Computed values

Within PET-OMAD-S+D3(BJ) (machine-learned potential), Bi$_4$Te$_3$S$_3$ (No. 8) is found to have a polycrystalline shear modulus in the Voigt-Reuss-Hill approximation of 14.44 GPa, an isotropic Young's modulus in the Voigt–Reuss–Hill (VRH) scheme of 38.67 GPa and a Hill-averaged Poisson ratio of 0.339.